Simulation summary

1. NiS$_2$O$_6$ (R3): r2SCAN+U+rVV10 layer height h from lowest to highest nucleus 2.73 Å, single-layer strain on separation from the parent crystal 0.4 %, centre-to-centre layer separation in the crystal 5.44 Å, closest atomic contact between neighboring layers 3.08 Å
2. C12H13CdNO6S2 (P2_1): r2SCAN+rVV10 layer height h from lowest to highest nucleus 14.58 Å, single-layer strain on separation from the parent crystal 0.0 %, centre-to-centre layer separation in the crystal 14.25 Å, closest atomic contact between neighboring layers 2.79 Å